Calculated properties

At the PBE level, BaMg2Ag in Cmcm shows a unit cell volume (Z = 4) of 473.0 Å³.
According to r2SCAN, ordered Sr0.5Ca1.5Si0.25Ge0.75 in Pm has a unit cell volume of 350.7 Å³ and a number of atoms in the cell of 12.
According to r2SCAN+rVV10, Ba3In4Bi4 in C2/m has a unit cell volume of 843.3 Å³, a number of formula units Z of 2 and a volume per atom of 38.33 Å³.
At the PET-OMAD-S+D3(BJ) (machine-learned potential) level, cubic CsPbBr3 in Pm-3m shows a unit cell volume (5 atoms) of 194.4 Å³ and a volume per atom of 38.89 Å³.
At the r2SCAN level, SrCa2Ge in Cmcm shows a unit cell volume (16 atoms) of 558.6 Å³.
At the PBEsol level, Ag3In in Pmm2 shows a unit cell volume of 71.35 Å³ and a number of atoms in the cell of 4.
At the r2SCAN+D3(BJ) level, AgCN in R3m (remark: doubtful: it relaxed to a cell whose proportions differ from the given one's by over 8%) shows a unit cell volume (hexagonal axes) of 151.8 Å³ and a number of formula units Z of 3.
According to PBEsol, Ti4S7Te in R3m has a unit cell volume (hexagonal axes) of 699.7 Å³ and a number of formula units Z of 3.
At the BEEF-vdW level, CaYbCo4Ge4 in Cmmm shows a unit cell volume of 325.6 Å³, a number of atoms in the cell of 20 and a volume per atom of 16.28 Å³.
According to PBEsol, omega-Ta has a unit cell volume (3 atoms) of 54.19 Å³ and a volume per atom of 18.06 Å³.
At the r2SCAN level, Mg3MnN in Pm-3m shows a unit cell volume of 79.50 Å³ and a number of formula units Z of 1.
According to r2SCAN+U, NaV2O3 in P1 has a unit cell volume (Z = 2) of 125.2 Å³.